orthorhombic TiNi2Pt in Cmcm, #63
functional: r2SCAN
remark: metallic, and in good metals electrons carry most of the heat
electronic heat conductivity λe at 300 K by the Wiedemann–Franz–Lorenz law: 29 W/(m K)
bulk modulus divided by modulus of rigidity: 2.41
longitudinal wave velocity: 5.47 km s⁻¹
transverse speed of sound: 2.82 km s⁻¹
average acoustic velocity: 3.16 km s⁻¹
θ_Debye: 404 K
minimal lattice thermal conductivity (k_min): 1.1 W/(m K)